Computed values

| compound | theory | remark | effective work function [eV] |
|---|---|---|---|
| film of crystalline AlTc on amorphous ZrO2 | r²SCAN | a learned potential made the glass; this method failed its lab check | 4.118 |